Task: estimate the r2SCAN result for Mg8Ga3 in No. 2.
Answer: states at the Fermi level 0.29 per eV per atom

Q: What does r²SCAN with HSE06 band edges give for Ca on the Sr site (Ca_Sr) in SrCaSn in No. 62 (at the allowed chemical potentials that minimize its formation energy)?
A: The formation energy with Fermi level in mid gap is 0.06 eV.

Q: What does r²SCAN+U+rVV10 give for KNaMoBr6 in No. 163?
A: The energy above hull is 76 meV/atom and the density is 3.59 g/cm³.

Q: What does r²SCAN+rVV10 with HSE06 band edges give for Ga on the Te site (Ga_Te) in Ga2Te3 in No. 9 (at (0.13, 0.42, 0.36) on Wyckoff site 4a, growth optimized to form this defect) (remark: further charges may be stable)?
A: The formation energy with Fermi level at valence band top (charge +1) is 1.68 eV, the formation energy with Fermi level at valence band top (charge 0) is 2.32 eV, the formation energy with Fermi level at valence band top (charge -1) is 2.85 eV, the formation energy with Fermi level at valence band top (charge -2) is 4.44 eV and the formation energy with Fermi level at valence band top (charge -3) is 5.52 eV.

Task: estimate the r2SCAN result for ScMg3Co8 in No. 156.
Answer: nearest neighbours (Co–Co) 2.37 Å, nearest neighbours (Mg–Co) 2.79 Å and nearest neighbours (Sc–Co) 2.83 Å

Task: estimate the r²SCAN+U+rVV10 result for Ni(NO3)2·2H2O in No. 14.
Answer: rms displacement at 298 K (Ni, a) 0.093 Å, rms displacement at 298 K (Ni, b) 0.098 Å, rms displacement at 298 K (Ni, c) 0.091 Å, rms displacement at 298 K (N, a) 0.103 Å, rms displacement at 298 K (N, b) 0.106 Å and rms displacement at 298 K (N, c) 0.098 Å

Q: What does SOGGA give for Ti2NbN3 in No. 139?
A: The volume is 9.7 Å³/atom.

Task: estimate the r²SCAN with HSE06 band edges result for a Zn monovacancy (V_Zn) in wurtzite ZnSe (at the allowed chemical potentials that minimize its formation energy) (remark: further charges may be stable).
Answer: formation energy with Fermi level at valence band top (charge +2) 1.82 eV, formation energy with Fermi level at valence band top (charge 0) 2.26 eV, formation energy with Fermi level at valence band top (charge -1) 2.49 eV and formation energy with Fermi level at valence band top (charge -2) 3.38 eV

Q: What does r2SCAN give for Sr2Pd6SiP in R-3m?
A: The resistivity times mean free path along worst axis is 34.1 ×10⁻¹⁶ Ω m².

Q: What does r²SCAN with HSE06 band edges give for a La substitutional on Sr (La_Sr) in tetragonal SrMoO4 (at the allowed chemical potentials that minimize its formation energy) (remark: further charges may be stable)?
A: The formation energy with Fermi level in mid gap is -1.39 eV.

Q: What does PET-OMAD-S (machine-learned potential) give for Zr2VB4 in No. 71 ((001) biaxial strain, ε = +2.4%)?
A: The volume is 11.1 Å³/atom.

Q: What does r2SCAN give for the (0001) PrTh surface in No. 166?
A: The surface energy is 0.72 J/m2.